r²SCAN predicts that Al2 B1 Ga3 P6 in Pmm2, orthorhombic has a heat of formation of -0.5 eV/atom. HSE06 gives RbAlTe2 in I4/mcm a calculated E<sub>g</sub> (direct) of 2.71 eV, a bandgap calculated with spin–orbit coupling (SOC) of 2.30 eV and a calculated lowest direct energy gap with spin–orbit effects of 2.70 eV. r2SCAN+rVV10 predicts that amorphous Si58Al33Sr9 oxynitride with 27% N (remark: a learned potential made the glass) has a mean Born effective charge (BEC) on aluminum atoms of 2.71 e, a mean Born effective charge (BEC) on nitrogen atoms of -2.14 e, a mean Born effective charge (BEC) on oxygen atoms of -1.82 e, a mean Born effective charge (BEC) on silicon atoms of 3.12 e and a mean Born effective charge (BEC) on strontium atoms of 2.52 e. HSE06 gives Ce1 Mg1 Sn1 in I4/mmm, tetragonal (remark: doubtful) a lowest Γ-point phonon frequency excluding acoustic modes (imaginary reported as negative) of 65.50 cm-1. r²SCAN gives Al6 O1 S2 Se6 in Imm2, orthorhombic a calculated smallest valence-to-conduction band gap at the same k-point of 3.425 eV. r2SCAN+U predicts that Al2 Fe1 Ga1 Mg2 O8 in C222<sub>1</sub>, orthorhombic has a heat of formation of -2.8 eV/atom. WC gives CuO in I4/m a N(E) within ~0.2 eV of E<sub>F</sub> of 0.551 states/eV per atom. r²SCAN predicts that Ta6 Ti1 W5 in Immm, orthorhombic has an elastic shear modulus of 85.3 GPa, an elastic modulus of 229 GPa, a lateral contraction ratio ν of 0.34, a ρ<sub>calc</sub> of 16.8 g/cm³, a bulk modulus of 238 GPa and a universal anisotropy index A^U of 0.02. r²SCAN predicts that a Pt<sub>3</sub>Si/Ge(100) Schottky contact has a γ<sub>int</sub> of 0.07 J m⁻². r²SCAN predicts that CdHgS2 in R3m has a lowest Γ-point phonon frequency excluding acoustic modes (imaginary reported as negative) of 20.44 cm-1. r2SCAN+U gives MgNiPt2O6 in Cmmm a distance to the convex hull of 16 meV/atom, a ρ<sub>calc</sub> of 8.93 g/cm³ and a formation energy with SOC of -1.305 eV/atom. r²SCAN gives Y2IrPd in P4/mmm (remark: elastically unstable) a ρ<sub>calc</sub> of 9.55 g/cm³. PBEsol gives BaSrYVO6 in I-4 a heat of formation of -3.0 eV/atom. HSE06 predicts that Ag1 Al2 F8 Na1 in Amm2, orthorhombic has a calculated E<sub>g</sub> (direct) of 4.90 eV, a bandgap calculated with spin–orbit coupling (SOC) of 4.85 eV, a ρ<sub>calc</sub> of 3.71 g/cm³ and an energy relative to competing phases of 10 meV/atom. EAM (force field) gives L21 TiCo<sub>2</sub>Al (ε = +2% along [110], all other strain components zero) an elastic strain energy of 2.862 meV/atom and an applied uniaxial stress (σ > 0 for tension) of 3.208 GPa. r²SCAN predicts that Co1 Ni1 P2 Sc1 in I-4m2, tetragonal has a CIELAB lightness L* of 76, a CIE 1976 a* coordinate of 3, a CIELAB b* of 2 and a C* (CIELAB color) of 3. r²SCAN predicts that the (10-11) surface plane of Ni15 Si24 Ta1 in P3m1, trigonal (non-spin-polarized) has an E<sub>surf</sub> of 1.6 J m⁻². r²SCAN predicts that As1 Fe5 in Cmmm, orthorhombic has an interband imaginary permittivity ε″ at 0.5 eV of 71, an interband imaginary permittivity ε″ at 0.75 eV of 43, an interband imaginary permittivity ε″ at 1 eV of 35, an interband imaginary permittivity ε″ at 1.25 eV of 29, an interband imaginary permittivity ε″ at 1.5 eV of 27 and an interband imaginary permittivity ε″ at 2 eV of 20. r2SCAN+U predicts that BiWO4 in Cmcm has a d ln M/d ln V of 0.63 and a bulk modulus of 129 GPa. r2SCAN+rVV10 gives Cd1 In2 S1 Se3 in P1, triclinic a hole mass 11° off the c-axis of 0.54 m0, a hole effective mass m<sub>h</sub>* at 4° to the [1−10] axis of 0.85 m0 and a hole effective mass m<sub>h</sub>* at 8° to the [11−1] axis of 2.0 m0. r²SCAN gives Fe1 Ir1 Ti2 in P4/mmm, tetragonal a d ln M/d ln V of 2.78 and a bulk modulus of 185 GPa. r2SCAN with spin–orbit coupling gives Cu1 Hf2 Ni9 in P4/mmm, tetragonal a MCA constant of 0.091 MJ/m³, a MCA energy of 0.081 meV per magnetic atom and a spin magnetisation of 0.15 T. r²SCAN predicts that Cu1 S3 Sc1 Sr1 in Cmcm, orthorhombic (at a temperature of 600 K) has a 50% thermal conductivity accumulation frequency at 100 nm grain size of 75 cm-1 and a 90% thermal conductivity accumulation frequency at 100 nm grain size of 196 cm-1. HSE06+D3 predicts that Hf1 O4 Sn1 in Cmmm, orthorhombic has a magnetic moment of 0.0 Bohr magnetons per atom.